Simulation summary

Compound  Space group  Functional  Remark  Result
Ca2HfO6Ru  C2/m, No. 12  PBE  another spin order may be lower  magnetic moment 2.0 μB per formula unit
F6IrZn  R-3, No. 148  r²SCAN+D3(BJ)  -  net magnetic moment 1.00 μB per formula unit